{"compound": "Ca3MgZn", "space_group": "Cmcm", "method": "DFT (r2SCAN)", "n(Zn 3d) per atom summed over filled states": 10, "centre of gravity of the occupied Zn 3d states with respect to the Fermi energy [eV]": -6.99}
{"compound": "Tl2CS3", "space_group": "No. 15", "method": "r2SCAN+rVV10", "elastic stiffness constant C46 [GPa]": 1.7}
{"compound": "β′-MoO3(10-1) surface", "method": "r2SCAN+U+rVV10", "surface energy σ [J m⁻²]": 0.66}
{"compound": "CaAl2/InAlAs2(001) stack", "method": "DFT (r2SCAN)", "energy per unit interface area [J m⁻²]": -0.54}